{"compound": "NaYHg2O4", "space_group": "C2/m, #12", "method": "r2SCAN", "unit-cell volume [Å³]": 255.8, "number of atoms in the cell": 16}
{"compound": "ScGe2BiTe5", "space_group": "R3m, #160", "method": "rev-vdW-DF2", "volume of the unit cell (hexagonal axes, Z = 3) [Å³]": 818.2}
{"compound": "Ba3Mg3CuHg2", "space_group": "P-62m, #189", "method": "PBEsol", "volume of the conventional unit cell (Z = 1) [Å³]": 270.3}
{"compound": "Li3CdIr4Rh4Al4", "space_group": "P-43m", "method": "r2SCAN", "cell volume (Z = 1) [Å³]": 213.4}
{"compound": "Ba4NiSbO8", "space_group": "Cmmm, #65", "method": "PBEsol", "volume of the conventional unit cell (Z = 2) [Å³]": 424.7}
{"compound": "Ti5In4", "space_group": "I4/mmm, #139", "method": "r2SCAN", "unit cell volume [Å³]": 342.1, "number of atoms in the cell": 18, "volume per atom [Å³]": 19.01}
{"compound": "GdWO4Cl", "space_group": "C2/m", "method": "r2SCAN", "conventional cell volume [Å³]": 502.3, "number of formula units Z": 4}
{"compound": "WGeSi", "space_group": "C2/c", "method": "optB88-vdW", "volume of the unit cell (12 atoms) [Å³]": 178.0, "volume per atom [Å³]": 14.83}
{"compound": "Li4CuAsF3", "space_group": "P6/mmm, #191", "method": "PET-OMat-S (machine-learned potential)", "unit cell volume (Z = 1) [Å³]": 118.9, "volume per atom [Å³]": 13.21}
{"compound": "Fe2MnAs2O10", "space_group": "Fddd", "method": "PBE+U", "conventional cell volume (120 atoms) [Å³]": 1440}
{"compound": "Mg2SSe", "space_group": "P3m1", "method": "PET-OMAD-S (machine-learned potential)", "cell volume [Å³]": 97.10, "number of formula units Z": 1}
{"compound": "PaCu4Al2", "space_group": "I4/mmm, #139", "method": "r2SCAN", "unit cell volume [Å³]": 206.1, "number of atoms in the cell": 14, "volume per atom [Å³]": 14.72}